Simulation summary

- LiBe2H5 [#20]: PBE unit cell volume (Z = 4) 282.2 Å³, volume per atom 8.820 Å³
- Mo2O4(P2O7) [#11]: r2SCAN+rVV10 unit cell volume (30 atoms) 387.6 Å³
- ordered MoGe0.5Si1.5 [#123]: BEEF-vdW unit cell volume (12 atoms) 167.9 Å³
- Mn4CuAl5 [#123]: PBEsol unit cell volume (10 atoms) 127.3 Å³